Nb₂CsHO₅ (space group No. 33) by DFT-HSE06 -> theoretical bandgap 3.6 eV
PbAu2F8 (space group I422) by DFT-HSE06 -> theoretical bandgap 4.0 eV